DFT results

Ba2GeSe4 (Ama2), calculated at 600 K by r2SCAN+rVV10 => κ_ph 0.33 W/(m·K), phonon thermal conductivity of the isotopically pure crystal 0.34 W/(m·K), polycrystalline lattice thermal conductivity (100 nm grain size) 0.32 W/(m·K), lattice thermal diffusivity α_L 0.26 mm²/s, volumetric specific heat at constant volume 1.28 MJ/(m³ K), heat-capacity-weighted mean anharmonic linewidth relative to frequency (%) 7.5
Na2TlGa3I6 (C2/m) by r2SCAN+rVV10 => V_zz(Na) -0.20 ×10²¹ V/m², EFG asymmetry parameter η at the Na site 0.07, size of the Na NMR quadrupolar coupling C_Q 0.513 MHz, highest pure quadrupole resonance frequency of sodium 0.256 MHz, V_zz(Tl) 4.85 ×10²¹ V/m², EFG asymmetry parameter η at the Tl site 0.65
α-cesium chloride, based on the r²SCAN-rVV10 crystal structure by HISS => computed minimum direct band gap 7.24 eV [experimental value: band gap = 8.2 eV]
NbNiAl (Amm2) by DFT (r2SCAN) => elastic shear modulus 105 GPa, elastic modulus 264 GPa
MoNdO4Br (P-1) by DFT (r2SCAN) => K/G 2.64, longitudinal sound velocity v_L 4.12 km s⁻¹, transverse speed of sound 2.07 km s⁻¹, mean sound velocity v_m 2.32 km s⁻¹, T_Debye 259 K, theoretical minimum κ_L 0.64 W/(m·K)
LiBeSb (P63mc), (10-10) surface, ending in half a plane of Li over BeSb, from the bulk band edges by hybrid DFT (HSE06) => CBM depth below vacuum 1.82 eV
NiMgP (P4/nmm) by DFT (r2SCAN) => d_NN(Ni–P) 2.31 angstrom, d_NN(Mg–P) 2.61 angstrom
BaSiN2 (Cmce), Ba_Si + Si_Ba antisite pair, charge: 0 by DFT (r2SCAN) (remark: ends as another defect, in which an exchanged atom lies far from the site that it was given) => energy cost of swapping two nearby atoms 9.39 eV
zircon-type ZrSiO4(100)/orthorhombic SrGd2O4(100) interface by r2SCAN+rVV10 with HSE06 band edges (remark: 4f levels left out) => VBO (ZrSiO4 relative to SrGd2O4) -1.24 eV, CBO (ZrSiO4 relative to SrGd2O4) 0.161 eV
Zr2SiAs3 (P-4m2) by DFT (r2SCAN) => second-order elastic constant C11 212 GPa, second-order elastic constant C12 79.6 GPa, second-order elastic constant C13 62.9 GPa, second-order elastic constant C33 241 GPa, second-order elastic constant C44 30.9 GPa, second-order elastic constant C66 114 GPa
Sn5AlMn6Zr (P-6m2), Sb-for-Sn substitution (site 2 of 4), 20% Sb substitution by DFT-PBEsol (remark: doubtful: the average over energy may be far from the value at the Fermi level itself, and can even change the other way) => electronic DOS in a window of about ±0.4 eV centered on the Fermi energy 0.579 states/eV per atom, spin polarisation near the Fermi level 1.29 %
RhAsS (Pca21), holes by r2SCAN + spin-orbit coupling (remark: The undoped crystal's own electrons and holes change the coefficient by 10 μV/K or more up to 10¹⁸ per cm³ at 900 K, and the second set's often at heavier doping and lower temperature too. Those values hang on the gap, and on giving electrons and holes the same relaxation time. r2SCAN usually makes a gap too narrow. HSE06 gives these bands a gap of 1.83 eV) => 900 K Seebeck coefficient when doped to 1e+18 carriers per cubic centimeter 751 uV/K, 900 K Seebeck coefficient when doped to 1e+19 carriers per cubic centimeter 569 uV/K, 900 K Seebeck coefficient when doped to 1e+20 carriers per cubic centimeter 372 uV/K, 900 K Seebeck coefficient when doped to 1e+21 carriers per cubic centimeter 186 uV/K
O3-NaCrO2 (R-3m), (10-11) surface, ending in half a plane of Na over O, from the bulk band edges by r2SCAN+U => CBM depth below vacuum 0.38 eV
PbLiKO3 (P2_1/m) by r2SCAN shifted to the HSE06 gap => RI (long-wavelength limit) 1.92, clamped-ion dielectric permittivity ε(∞) 3.68, refractive index at a wavelength of 589 nm 2.00, Δn (long-wavelength limit) 0.159, Δn at 589 nm 0.181, ν_d 13
CaYAuSi3 (Fmmm) by DFT (r2SCAN) => bare plasma frequency ω_pl 3.42 eV, root-mean-square Fermi velocity 4.88 ×10⁵ m/s, electrical resistivity times electron MFP 21.6 ×10⁻¹⁶ Ω m², plasma frequency along the direction where it is lowest 3.01 eV, maximum Drude plasma frequency 3.83 eV, resistivity–mean free path product along the best axis 17.4 ×10⁻¹⁶ Ω m²
Al3PtCa3 (C2/m) by DFT (r2SCAN) => second-order elastic constant C46 5.3 GPa
HfFe2F8 (I-42m) by hybrid DFT (HSE06) => computed band gap 4.05 eV
Ge3Sn2S2Te3 (R3m) by PET-OMat-S (machine-learned potential) => single-crystal elastic constant C44 20.15 GPa, Poisson's ratio from the Hill-averaged bulk and shear moduli 0.284, longitudinal wave velocity of the polycrystalline aggregate 3.069 km s⁻¹, transverse wave speed c_T in a polycrystalline solid 1.686 km s⁻¹, Debye temperature (elastic) 186.1 K
Am2Pd2Zn (Immm) by DFT (r2SCAN) => Am 6d orbital occupancy per atom 1.9, centre of gravity of the occupied Am 6d states with respect to the Fermi energy -2.48 eV, Am 5f orbital occupancy per atom 6.7, centre of gravity of the occupied Am 5f states with respect to the Fermi energy -0.56 eV, Pd 4d orbital occupancy per atom 9.3, centre of gravity of the occupied Pd 4d states with respect to the Fermi energy -3.27 eV
Ni21U2B6 (Fm-3m) by DFT (r2SCAN) => elastic shear modulus 73 GPa
CuScSe2 (P21/c) by r2SCAN shifted to the HSE06 gap => RI (long-wavelength limit) 3.05, clamped-ion dielectric permittivity ε(∞) 9.29, refractive index at a wavelength of 589 nm 3.91, Δn (long-wavelength limit) 0.038, Δn at 589 nm 0.179, threshold energy for direct absorption of 1 per micrometer 2.14 eV
Ru2BiLaO7 (Imma) by hybrid DFT (HSE06) => clamped-ion dielectric permittivity ε(∞) 7.88, refractive index n 2.81, double refraction 0.218, electronic zero-frequency reflectivity R(0) 0.225, α_el 23.4 Å³ per formula unit
C12H10O12Pb3 (C2/c) by r2SCAN+rVV10 => electron effective mass 2.90 m0
indium phosphide by DFT (r2SCAN) => total magnetic moment per atom 0.00 μB/atom
RhSb3 (Im-3), holes by HSE06 + spin-orbit coupling => 600 K Seebeck coefficient when doped to 1e+18 carriers per cubic centimeter 91 uV/K, 600 K Seebeck coefficient when doped to 1e+19 carriers per cubic centimeter 98 uV/K
Sn4AgNi2 (R-3m) by DFT-PBEsol => mean atomic volume 19.5 Å³ per atom
RuNiY2 (Fm-3m) by DFT (r2SCAN) => bulk modulus K 100 GPa
Au5Cu4Mn (P4/mmm) by DFT (r2SCAN) => Mn 3d orbital occupancy per atom 5.5, centre of gravity of the occupied Mn 3d states with respect to the Fermi energy -3.44 eV, Cu 3d orbital occupancy per atom 9.8, centre of gravity of the occupied Cu 3d states with respect to the Fermi energy -2.54 eV, Au 5d orbital occupancy per atom 9.7, centre of gravity of the occupied Au 5d states with respect to the Fermi energy -4.87 eV
Ga4Ru5Mn (P4/mmm), Ru-99 Moessbauer spectrometry by DFT (r2SCAN) => mean IS (vs. metallic Ru) -0.48 mm/s
Bi3AgO6 (P2_1/c) by DFT (r2SCAN) => d_NN(Bi–O) 2.11 angstrom, d_NN(Ag–O) 2.34 angstrom
Rh3Te8 (R-3) by DFT (r2SCAN) => mass density 8.02 g cm⁻³, formation energy with respect to competing phases -10 meV atom⁻¹, cohesive energy 3.53 eV/atom, D(E_F) 0.30 per eV per atom
ScKRb2I6 (Fm-3m) by r2SCAN+rVV10 shifted to the HSE06 gap => threshold energy for direct absorption of 10 per micrometer 3.93 eV, 589 nm absorption coefficient due to k-conserving transitions 0.00 per μm, limiting efficiency of a 0.5-micrometre-thick solar cell based on the direct absorption spectrum 0.6 %